Calculated properties

When Rb₂KTlCl₆ (rubidium potassium thallium chloride) in P2₁/c is calculated with r2SCAN+rVV10, the calculated least direct gap is 3.16 eV and the calculated band gap with spin-orbit coupling is 3.06 eV.

We ran HSE06 hybrid DFT on Ta2Se3S6 in P-1 and found that its calculated least direct gap is 1.39 eV, its calculated band gap with spin-orbit coupling is 1.22 eV and its calculated least direct gap with spin-orbit coupling is 1.38 eV.

We ran HSE06 hybrid DFT on Sr₂PN₃ in Cmce and found that its calculated least direct gap is 3.53 eV and its calculated band gap with spin-orbit coupling is 3.39 eV.

When LiLa₂HO₃ in Immm is calculated with HSE06 hybrid DFT, the calculated least direct gap is 3.96 eV and the calculated band gap with spin-orbit coupling is 3.14 eV.

We ran HSE06 hybrid DFT on C₁₃H₁₄BrNO₃ in C2 and found that its calculated least direct gap is 5.34 eV and its calculated band gap with spin-orbit coupling is 5.34 eV.

We ran HSE06 hybrid DFT on CaZrRuO6 in P-31c and found that its calculated least direct gap is 0.57 eV.

When Cu2CdSnSeS3 in Cm is calculated with HSE06 hybrid DFT, the calculated least direct gap is 0.97 eV and the calculated band gap with spin-orbit coupling is 0.96 eV.

When CaY₂F₈ (calcium yttrium fluoride) in Cm is calculated with HSE06 hybrid DFT, the calculated least direct gap is 9.41 eV and the calculated band gap with spin-orbit coupling is 9.36 eV.

We ran HSE06 hybrid DFT on Li2MnV3O8 in R3 and found that its calculated least direct gap is 2.80 eV, its density is 4.02 g/cm³ and its energy above competing phases is 39 meV/atom.

When Rb₃Y₂PuSe₆ (rubidium yttrium plutonium selenide) in C2/m is calculated with r2SCAN+rVV10, the calculated least direct gap is 0.99 eV and the calculated band gap with spin-orbit coupling is 0.86 eV.

We ran HSE06 hybrid DFT on alpha-CsPbI3 in Pm-3m and found that its calculated least direct gap is 1.76 eV, its calculated band gap with spin-orbit coupling is 0.40 eV and its calculated least direct gap with spin-orbit coupling is 0.40 eV.

When Cu2HgSiSe4 in Pmn21 is calculated with HSE06 hybrid DFT, the calculated least direct gap is 1.05 eV and the calculated band gap with spin-orbit coupling is 0.99 eV.